{"formula": "CsMnScTe3", "sg": "Cmcm", "xc": "r2SCAN linear response, mean field", "linear-response MFA antiferromagnetic transition temperature T_N [K]": 257}
{"formula": "monoclinic CoKNaO₃", "sg": "P2₁", "case": "transition: Néel", "xc": "r2SCAN linear response, mean field", "linear-response MFA antiferromagnetic transition temperature T_N [K]": 1087}
{"formula": "tetragonal FeO₄Sb", "sg": "I4₁md", "case": "transition: Néel", "xc": "r2SCAN linear response, mean field", "linear-response MFA antiferromagnetic transition temperature T_N [K]": 482}
{"formula": "Rb2NiPdF6", "sg": "I4/mmm", "xc": "r2SCAN linear response, mean field", "linear-response MFA antiferromagnetic transition temperature T_N [K]": 75}
{"formula": "orthorhombic AgF₇Ru", "sg": "Imma", "case": "transition: Néel", "xc": "PBE+U linear response, mean field", "linear-response MFA antiferromagnetic transition temperature T_N [K]": 200}
{"formula": "trigonal O₆Os₂Pb", "sg": "P3̄1m", "case": "transition: Néel", "xc": "r2SCAN linear response, mean field", "linear-response MFA antiferromagnetic transition temperature T_N [K]": 946}